Sn2SeI2 in R-3m
functional: DD-r2SCANH with spin-orbit coupling
bandgap difference (lowest direct − fundamental, DD-r2SCANH): 0.00 eV